Calculated properties

a search for surface states (r2SCAN) gives orthorhombic Mg<sub>4</sub>InPTe<sub>4</sub> [Cmc2<sub>1</sub>, no. 36] (remark: may differ on a face or cut of like energy) a calculated surface electronic gap from a semilocal exchange-correlation functional of 2.50 eV.
a search for surface states (r2SCAN) gives monoclinic Mg<sub>5</sub>ZnO<sub>6</sub> [C2/m, no. 12] (remark: may differ on a face or cut of like energy) a calculated surface electronic gap from a semilocal exchange-correlation functional of 3.57 eV.